Computed values

Task: estimate the DFT-r2SCAN result for SrAl(PO₄)₂ in P-3m1, #164.
Answer: Drude plasma frequency 1.32 eV, root-mean-square Fermi velocity 1.69 ×10⁵ m/s, bulk resistivity × electron mean free path 50.1 ×10⁻¹⁶ Ω m², minimum plasma frequency 1.26 eV, Drude plasma energy (maximum over directions) 1.43 eV and best-axis ρλ 41.6 ×10⁻¹⁶ Ω m²

Q: What does DFT-HSE06 give for the BiZn₂VO₆(010) surface in P-1, #2 (outermost layer ZnO, subsurface O, from the bulk band edges)?
A: The E_vac − E_CBM is 3.2 eV.